{"compound": "Sc2TiRu5Si2", "space_group": "P4/mbm", "method": "r²SCAN", "CIE L*": 77, "color coordinate a*": -1, "CIE b*": -1, "C* (CIELAB color)": 1}
{"compound": "ScMg2Ge", "space_group": "P4/mmm", "method": "r²SCAN", "CIE L*": 77, "color coordinate a*": -2, "CIE b*": -4, "C* (CIELAB color)": 5}
{"compound": "Ba3Cd2As4", "space_group": "C2/m, #12", "method": "r2SCAN+rVV10", "CIE L*": 69, "color coordinate a*": -3, "CIE b*": 0.00, "C* (CIELAB color)": 3}
{"compound": "TaSb3S8", "space_group": "R-3m, #166", "method": "r2SCAN+rVV10", "CIE L*": 56, "color coordinate a*": 4, "CIE b*": -6, "C* (CIELAB color)": 7}
{"compound": "Ba2InGa3Al4", "space_group": "P-4m2", "method": "r²SCAN", "CIE L*": 81, "color coordinate a*": 0.00, "CIE b*": -3, "C* (CIELAB color)": 3}
{"compound": "Y4InAlO", "space_group": "Cmcm", "method": "r²SCAN", "CIE L*": 74, "color coordinate a*": 5, "CIE b*": 2, "C* (CIELAB color)": 6}
{"compound": "Ti4SnC2S", "space_group": "P-6m2, #187", "method": "r²SCAN", "CIE L*": 75, "color coordinate a*": 0.00, "CIE b*": 6, "C* (CIELAB color)": 6}
{"compound": "HoMgSn", "space_group": "I4/mmm, #139", "method": "r²SCAN", "CIE L*": 74, "color coordinate a*": -2, "CIE b*": 2, "C* (CIELAB color)": 3}
{"compound": "Mn2FeAl", "space_group": "P4mm, #99", "method": "r²SCAN", "CIE L*": 77, "color coordinate a*": 4, "CIE b*": -1, "C* (CIELAB color)": 5}
{"compound": "PdPt2Cu", "space_group": "R-3m", "method": "r²SCAN", "CIE L*": 87, "color coordinate a*": 1, "CIE b*": 5, "C* (CIELAB color)": 5}
{"compound": "Ba3Ag2Zn2", "space_group": "Immm", "method": "r²SCAN", "CIE L*": 84, "color coordinate a*": -4, "CIE b*": 7, "C* (CIELAB color)": 8}
{"compound": "YIrGe2", "space_group": "Immm, #71", "method": "r²SCAN", "CIE L*": 71, "color coordinate a*": 1, "CIE b*": -1, "C* (CIELAB color)": 1}
{"compound": "CaLaCuGe", "space_group": "F-43m, #216", "method": "r²SCAN", "CIE L*": 77, "color coordinate a*": -4, "CIE b*": -9, "C* (CIELAB color)": 10}
{"compound": "LaPd2Si3", "space_group": "I4/mmm, #139", "method": "r²SCAN", "CIE L*": 74, "color coordinate a*": 1, "CIE b*": 2, "C* (CIELAB color)": 2}
{"compound": "La2IrZn3Ga4", "space_group": "P-4m2, #115", "method": "r²SCAN", "CIE L*": 80, "color coordinate a*": 0.00, "CIE b*": 4, "C* (CIELAB color)": 4}
{"compound": "Y2ScRh4Ge3", "space_group": "P-4m2, #115", "method": "r²SCAN", "CIE L*": 75, "color coordinate a*": 0.00, "CIE b*": -2, "C* (CIELAB color)": 2}
{"compound": "Ag5Al2", "space_group": "P-1", "method": "r²SCAN", "CIE L*": 85, "color coordinate a*": 1, "CIE b*": 2, "C* (CIELAB color)": 2}
{"compound": "Zr4CuN2", "space_group": "Cmcm", "method": "r²SCAN", "CIE L*": 76, "color coordinate a*": -2, "CIE b*": 5, "C* (CIELAB color)": 6}
{"compound": "B2 LuRh", "method": "r²SCAN", "CIE L*": 77, "color coordinate a*": -5, "CIE b*": 31, "C* (CIELAB color)": 31}
{"compound": "YSc3Fe", "space_group": "Pm-3m, #221", "method": "r²SCAN", "CIE L*": 77, "color coordinate a*": 2, "CIE b*": -8, "C* (CIELAB color)": 9}
{"compound": "Ni4Pt", "space_group": "I4/m, #87", "method": "r²SCAN", "CIE L*": 87, "color coordinate a*": 0.00, "CIE b*": 0.00, "C* (CIELAB color)": 0.00}
{"compound": "Zr3PdPt2Zn2In", "space_group": "Amm2", "method": "r²SCAN", "CIE L*": 80, "color coordinate a*": 0.00, "CIE b*": 3, "C* (CIELAB color)": 3}
{"compound": "Sc4NiB14", "space_group": "P4/mnc", "method": "r²SCAN", "CIE L*": 73, "color coordinate a*": 1, "CIE b*": 7, "C* (CIELAB color)": 7}
{"compound": "TiCo2Ga5", "space_group": "I4/mmm, #139", "method": "r²SCAN", "CIE L*": 79, "color coordinate a*": -2, "CIE b*": 5, "C* (CIELAB color)": 5}
{"compound": "La3Pd7Cu2", "space_group": "R-3m", "method": "r²SCAN", "CIE L*": 80, "color coordinate a*": 0.00, "CIE b*": 2, "C* (CIELAB color)": 2}
{"compound": "SrGa2Ge", "space_group": "Pnma", "method": "r²SCAN", "CIE L*": 81, "color coordinate a*": -1, "CIE b*": 4, "C* (CIELAB color)": 4}
{"compound": "Ti3NiIr2GaAl2", "space_group": "Amm2", "method": "r²SCAN", "CIE L*": 78, "color coordinate a*": 2, "CIE b*": 0.00, "C* (CIELAB color)": 2}
{"compound": "Ca2CuZn3Al4", "space_group": "P-4m2, #115", "method": "r²SCAN", "CIE L*": 78, "color coordinate a*": -2, "CIE b*": -2, "C* (CIELAB color)": 3}
{"compound": "Nb5Si2P", "space_group": "I4/mcm, #140", "method": "r²SCAN", "CIE L*": 77, "color coordinate a*": 1, "CIE b*": 3, "C* (CIELAB color)": 3}
{"compound": "CaScPd6", "space_group": "P4/mmm", "method": "r²SCAN", "CIE L*": 78, "color coordinate a*": -5, "CIE b*": -5, "C* (CIELAB color)": 7}
{"compound": "MgNiRuGe", "space_group": "F-43m, #216", "method": "r²SCAN", "CIE L*": 75, "color coordinate a*": 4, "CIE b*": 3, "C* (CIELAB color)": 5}
{"compound": "TlAgCd2F8", "space_group": "Pmmm, #47", "method": "r²SCAN", "CIE L*": 32, "color coordinate a*": 1, "CIE b*": -3, "C* (CIELAB color)": 3}